formula & symmetry & case & theory & result \\
\hline
cubic Y4RuCd & F-43m, #216 & - & r²SCAN & entropy of lattice vibrations at 50 K 41.4 J/(mol K); entropy of lattice vibrations at 100 K 110.4 J/(mol K); entropy of lattice vibrations at 200 K 202.8 J/(mol K); entropy of lattice vibrations at 298 K 260.4 J/(mol K); entropy of lattice vibrations at 600 K 363.6 J/(mol K); entropy of lattice vibrations at 1000 K 439.8 J/(mol K) \\
orthorhombic Th3SnC & Cmcm, #63 & - & r²SCAN & E_hull 30 meV/atom; atomization energy per atom 6.23 eV atom⁻¹; total DOS at the Fermi energy 0.74 per eV per atom; bare Sommerfeld coefficient 8.70 mJ/(mol K²); mass per unit volume 10.46 g/cm^3; formation energy with SOC -0.505 eV atom⁻¹ \\
Pd2GaTe & P21/c & - & r²SCAN & E_hull 32 meV/atom; atomization energy per atom 3.83 eV atom⁻¹; total DOS at the Fermi energy 0.33 per eV per atom; bare Sommerfeld coefficient 3.08 mJ/(mol K²); mass per unit volume 8.94 g/cm^3; formation energy with SOC -0.493 eV atom⁻¹ \\
rhombohedral VTiNbS6 & R3, #146 & fixed VHfNbS6 cell & PBEsol+DMFT & Sommerfeld coefficient 48.519 mJ/(mol K²) \\